crystal	space group	functional	alloy formation enthalpy from the Cm parent compounds CdHg4Se3Te2 and CdHg4S3Te2 [meV atom⁻¹]
Hg4CdSeS2Te2	Cm, No. 8	optB88-vdW	-0.382